Simulation summary

## FeAlO₅P (space group P2₁/c, monoclinic), gap: HSE06, wavelength: 589, thickness: 500
r2SCAN+U with independent particles and HSE06's gap results
absorption coefficient at 589 nm: 0.00 per μm
maximum theoretical power conversion efficiency (PCE) of a solar absorber layer 500 nm thick: 0.0 %
high-frequency dielectric constant ε_∞ in the independent-particle approximation: 2.60
Abbe coefficient: 59.2